DFT-r2SCAN gives Cu₆GaSi (copper gallium silicide) [Pmm2, No. 25] a plasma frequency of 7.12 eV, a rms Fermi velocity of 8.97 ×10⁵ m/s, a resistivity times mean free path of 9.18 ×10⁻¹⁶ Ω m², a lowest plasma frequency of 6.46 eV, a highest plasma frequency of 8.21 eV and a resistivity times mean free path along best axis of 7.36 ×10⁻¹⁶ Ω m².